## Mg2PtSi [P63/mmc], (10-10) surface, ending in half a plane of Si over Mg2Pt
r2SCAN meta-GGA results
vacuum work function: 4.2 eV